DFT results

- NaMn2Ge2 in I4/mmm: r2SCAN, with independent particles optical constant k of the film at 193 nm 2.01, film refractive index at 193 nm 1.46
- Heusler Co2FeSn: DFT-PBEsol frequency of the lowest Γ-point optical mode (negative values denote imaginary frequencies) 177.8 1/cm
- WO(PO4) in Pna21, (100) surface, ending in O over P, from the bulk band edges: r2SCAN+U surface electron affinity χ 7.11 eV
- Mo4P3Te2 in R3m, rhombohedral: optB88-vdW mean atomic volume 18.2 Å^3/atom
- Sr2H3B5O11 in C2: DFT-r2SCAN calculated band gap 6.18 eV
- Na5Er4Si4O16F in I-4, tetragonal: DFT-r2SCAN highest polar LO phonon frequency 1041 1/cm
- MgC2 in P42/mnm, tetragonal: DFT-PBEsol (remark: without LO-TO splitting) highest Γ-point phonon frequency 1932 1/cm
- NbCoPb in F-43m: PET-OMat-S (machine-learned potential) (remark: without LO-TO splitting) highest Γ-point phonon frequency 222 1/cm